{"formula": "LiNa3Np2S6", "sg": "C2/m, monoclinic", "xc": "DFT (r2SCAN)", "electron effective mass along b [m0]": 5.2, "electron effective mass along a [m0]": 13}
{"formula": "Bi2MgS4", "sg": "C2/m, monoclinic", "case": "for T = 300 K", "xc": "DFT (r2SCAN)", "κL,a [W/m-K]": 1.7, "phonon thermal conductivity along b [W/m-K]": 3.5, "κ_lat (c axis) [W/m-K]": 0.81}
{"formula": "BaMoO6V", "sg": "C2, monoclinic", "xc": "r²SCAN+U", "average atomic basin volume of barium from Bader analysis [Å³]": 25.4, "average atomic basin volume of vanadium from Bader analysis [Å³]": 6.9, "average atomic basin volume of molybdenum from Bader analysis [Å³]": 8.6, "average atomic basin volume of oxygen from Bader analysis [Å³]": 15.1}
{"formula": "Cd2Se3Zn", "sg": "Imm2, orthorhombic", "case": "for T = 300 K", "xc": "r²SCAN+rVV10", "cubic-to-harmonic force ratio in percent at classical thermal displacements": 23, "4ph percentage of the scattering rate of heat-carrying modes": 24, "coherences' conductivity κC as a percentage of total lattice thermal conductivity": 2}
{"formula": "Rb4BaPu3O12", "sg": "R-3", "xc": "r²SCAN+U", "net spin moment [μ_B/atom]": 0.30}
{"formula": "cubic GaSb(110)/SiC(110) [F-43m]", "xc": "r²SCAN+rVV10", "separation work [J m⁻²]": 1.50, "shortest interatomic distance across the interface [Å]": 2.07, "interface dipole Δ [eV]": -0.31}
{"formula": "AsMgPSi", "sg": "Cc, monoclinic", "case": "n-type carriers", "xc": "HSE06 with spin–orbit coupling", "Seebeck coefficient at 300 K and a carrier concentration of 1e+18 cm⁻³ [μV K⁻¹]": -356, "Seebeck coefficient at 300 K and a carrier concentration of 1e+19 cm⁻³ [μV K⁻¹]": -171, "Seebeck coefficient at 300 K and a carrier concentration of 1e+20 cm⁻³ [μV K⁻¹]": -50}
{"formula": "marcasite-type CoSe2", "case": "nickel substitutional on cobalt (Ni_Co), 1/8 substitution", "xc": "hybrid DFT (HSE06)", "DOS near EF (about ±0.4 eV) [states/eV per atom]": 0.566}
{"formula": "Ba2O16Zr7", "sg": "R-3, rhombohedral", "xc": "DFT (r2SCAN)", "average linear thermal expansion coefficient at 300 K [ppm/°C]": 7.5, "mean coefficient of linear thermal expansion from 300 to 1000 K [ppm/°C]": 8.6, "mean linear CTE at 300 K (full QHA) [ppm/°C]": 7.7, "thermodynamic Gruneisen parameter (300 K)": 1.65, "rate of pressure rise with temperature at constant volume at 300 K [MPa/K]": 4.1, "ΔVZP/V_static [% of volume]": 0.63}
{"formula": "BeCN2", "sg": "I-4m2, tetragonal", "xc": "PET-OMat-S (machine-learned potential)", "minimum optical phonon frequency ω_min at the Γ point (imaginary modes negative) [cm⁻¹]": 356.9, "lattice thermal conductivity at 300 K, averaged over x, y and z [W/m-K]": 50.82, "κL perpendicular to c at 300 K [W/m-K]": 56.20, "lattice thermal conductivity κL along c at 300 K [W/m-K]": 40.07, "κl,avg (300 K, no isotope scattering) [W/m-K]": 50.94}
{"formula": "Sn2SeS3", "sg": "Cm", "xc": "r²SCAN and r²SCAN+rVV10", "remark": "signs depend on the cell's orientation", "r23 Pockels coefficient [pm/V]": 0.70, "r42 Pockels coefficient [pm/V]": 0.70, "r11 Pockels coefficient [pm/V]": 0.38, "r53 Pockels coefficient [pm/V]": 0.37, "r31 Pockels coefficient [pm/V]": 0.24, "r13 Pockels coefficient [pm/V]": -0.11}
{"formula": "O10SrV4", "sg": "P-1, triclinic", "xc": "r²SCAN+U", "E above hull [meV/atom]": 0.0, "density [g/cm3]": 3.89}
{"formula": "Sr7CaPd2O12", "sg": "R32", "case": "electrons", "xc": "r²SCAN with spin–orbit coupling", "maximum PF/τ at 300 K [×10¹⁰ W/(m K² s)]": 19, "maximum PF/τ at 600 K [×10¹⁰ W/(m K² s)]": 25, "maximum PF/τ at 900 K [×10¹⁰ W/(m K² s)]": 24}
{"formula": "Ge3Mo2Si", "sg": "Amm2, orthorhombic", "xc": "DFT (r2SCAN)", "density [g/cm3]": 8.291, "mean nearest-neighbour (NN) spacing [Å]": 2.636, "lattice parameter a [Å]": 4.654, "unit-cell edge length b [Å]": 4.654, "c-axis lattice parameter [Å]": 8.097, "mean Mo–neighbor distance (10 nearest neighbors) [Å]": 2.685}
{"formula": "Cd2F9HgTl3", "sg": "P-3m1, trigonal", "xc": "r²SCAN shifted to the HSE06 gap", "E_onset (direct absorption, α = 1/μm) [eV]": 5.58, "calculated absorption onset energy minus bandgap [eV]": 0.86, "E_onset (direct absorption, α = 10/μm) [eV]": 5.74, "α_dir(589 nm) [per μm]": 0.00, "ideal PCE at 0.5 μm absorber thickness (direct transitions only) [%]": 0.0}
{"formula": "tetragonal MoSi2(101)/orthorhombic P2O5(100) contact, coincidence cell 2", "xc": "r²SCAN+rVV10 with HSE06 band edges", "remark": "this method failed a lab check: a barrier's change between two metals on one substrate", "n-type barrier height [eV]": 1.56, "p-type barrier height [eV]": 6.05}
{"formula": "CsK2Au3As2", "sg": "R-3m", "xc": "r²SCAN+rVV10", "average atomic basin volume of cesium from Bader analysis [Å³]": 36.9, "average atomic basin volume of potassium from Bader analysis [Å³]": 20.9, "average atomic basin volume of gold from Bader analysis [Å³]": 27.1, "average atomic basin volume of arsenic from Bader analysis [Å³]": 32.2}
{"formula": "La4N2S3", "sg": "C2/m", "case": "electrons", "xc": "HSE06 with spin–orbit coupling", "Seebeck coefficient at 900 K and a carrier concentration of 1e+18 cm⁻³ [μV K⁻¹]": -662, "Seebeck coefficient at 900 K and a carrier concentration of 1e+19 cm⁻³ [μV K⁻¹]": -463, "Seebeck coefficient at 900 K and a carrier concentration of 1e+20 cm⁻³ [μV K⁻¹]": -265, "Seebeck coefficient at 900 K and a carrier concentration of 1e+21 cm⁻³ [μV K⁻¹]": -76}
{"formula": "marcasite-type As2Ru", "case": "neutral ruthenium vacancy (V_Ru), in the ruthenium-rich limit", "xc": "DFT (r2SCAN)", "unrelaxed formation energy E_f [eV]": 3.69, "net moment change [μB]": 0.0}
{"formula": "MgMn2Na2O6", "sg": "R-3, rhombohedral", "xc": "r²SCAN+U", "net spin moment [μ_B/atom]": 0.55}
{"formula": "zincblende CSi", "case": "carbon vacancy (V_C)", "xc": "DFT (r2SCAN)", "(+2/+1) CTL above the VBM [eV]": 1.30, "(+1/0) CTL above the VBM [eV]": 1.52}
{"formula": "CeGe3Ir", "sg": "I4mm, tetragonal", "xc": "DFT (r2SCAN)", "formation energy [eV/atom]": -0.73}
{"formula": "Ge5P12Se5", "sg": "Pm, monoclinic", "xc": "r²SCAN+rVV10", "formation energy [eV/atom]": -0.08}
{"formula": "Si6GeCSn4", "sg": "C2", "case": "+1.2% biaxial strain in the (001) plane", "xc": "DFT-PBEsol", "minimum optical phonon frequency ω_min at the Γ point (imaginary modes negative) [cm⁻¹]": 61.79}
{"formula": "C2GaTi3 MAX phase", "xc": "LAK", "DOS near EF (about ±0.4 eV) [states/eV per atom]": 0.275}
{"formula": "B3Li2O13Yb5", "sg": "P21/m, monoclinic", "xc": "DFT (r2SCAN)", "hole effective mass along b [m0]": 6.4}
{"formula": "InNbV2", "sg": "Fm-3m, cubic", "xc": "DFT-PBEsol", "maximum local magnetic moment [μB]": 1.57, "saturation magnetization [T]": 0.00, "energy of the lowest non-ferromagnetic order relative to the ferromagnetic state [meV per magnetic atom]": -90}
{"formula": "F6HfIn2", "sg": "P-3m1, trigonal", "xc": "hybrid DFT (HSE06)", "calculated 1L band gap [eV]": 4.81}
{"formula": "Cr2TaW", "sg": "Fm-3m, cubic", "case": "neutral chromium vacancy (V_Cr), relative to the pure elements, supercell of 32 atoms", "xc": "DFT-PBEsol", "defect formation energy [eV]": 2.68}
{"formula": "N4WZn3", "sg": "P-43m, cubic", "case": "temperature: 300", "xc": "hybrid DFT (HSE06)", "lattice thermal conductivity (LTC) along the highest-LTC direction, HSE06-BTE, 300 K [W/m-K]": 39.81, "mean lattice contribution to the thermal conductivity at 300 K with all elements monoisotopic (Boltzmann equation, HSE06) [W/m-K]": 45.52, "proportion of heat-carrying phonon scattering due to 4-phonon interactions at 300 K (Peierls-Boltzmann equation, HSE06 hybrid functional) [%]": 7.3, "κ-weighted median phonon MFP (HSE06, BTE, 300 K) [nm]": 136.2, "300 K lattice thermal conductivity (LTC) along a from the Peierls–Boltzmann equation using HSE06 [W/m-K]": 39.81, "lattice thermal conductivity κb at 300 K from HSE06 BTE calculations [W/m-K]": 39.81}
{"formula": "BaCaIn2Pd2", "sg": "P-3m1, trigonal", "xc": "DFT (r2SCAN)", "Im ε_inter at ħω = 0.5 eV": 46, "Im ε_inter at ħω = 0.75 eV": 36, "Im ε_inter at ħω = 1 eV": 26, "Im ε_inter at ħω = 1.25 eV": 17, "Im ε_inter at ħω = 1.5 eV": 18, "Im ε_inter at ħω = 2 eV": 11}
{"formula": "BaCoRuP2", "sg": "I-4m2", "case": "99Ru Mössbauer spectrum", "xc": "DFT (r2SCAN)", "Ru isomer shift relative to Ru metal [mm/s]": -0.24, "Ru Mössbauer quadrupole coupling constant e²qQ [mm/s]": 0.21, "ruthenium electric field gradient (Vzz) [×10²¹ V/m²]": 2.66, "asymmetry parameter η of the Ru EFG tensor": 0.00}